1. Cu3Ni in Pmmn: r²SCAN average Bader volume of Ni 11.3 Å³, average Bader volume of Cu 11.1 Å³